Simulation summary

Within PBEsol, AgIn3Sb2Te2 (P-4m2, #115) ((001)-plane biaxial strain: +2%) (remark: without LO-TO splitting) is found to have a top zone-centre optical mode of 172 cm-1.